Simulation summary

crystal; space group; method; remark; result
zinc-blende cuprous iodide; -; PBE; -; "conventional cell volume (8 atoms) 227.8 Å³; volume per atom 28.48 Å³"
Sc4P2Se3; C2/m; HSE06; -; "unit cell volume 408.3 Å³; number of formula units Z 2"
Zr2TiIr2RhIn3; Amm2, #38; HSE06; -; "cell volume 323.7 Å³; number of atoms in the cell 18"
Cd3Zn2S5; Imm2, #44; r2SCAN+D3(BJ); -; "unit-cell volume (20 atoms) 450.6 Å³; volume per atom 22.53 Å³"
Cr4In; I4/m, #87; r2SCAN; "not the ground state; doubtful"; unit cell volume (Z = 2) 129.9 Å³
SnHgS2; P3m1, #156; PBEsol; doubtful: it relaxed to a cell whose proportions differ from the given one's by over 8%; "unit cell volume 105.6 Å³; number of formula units Z 1; volume per atom 26.39 Å³"
GaAlSb2; P-4m2, #115; LDA; -; unit cell volume (4 atoms) 113.3 Å³
Li6BiSb; C2/m, #12; PBEsol; -; volume of the unit cell (Z = 4) 636.1 Å³
ZnHgSTe; R3m, #160; PBEsol; -; conventional cell volume (hexagonal axes, 12 atoms) 317.9 Å³
AlB2-type terbium diboride; -; PBEsol; -; "cell volume 34.21 Å³; number of formula units Z 1; volume per atom 11.40 Å³"
TiCoCu; I4mm, #107; SevenNet-l3i5 (machine-learned potential); -; "conventional cell volume (6 atoms) 76.05 Å³; volume per atom 12.67 Å³"
GdSnO; P4/nmm, #129; PBEsol; -; unit cell volume (6 atoms) 121.5 Å³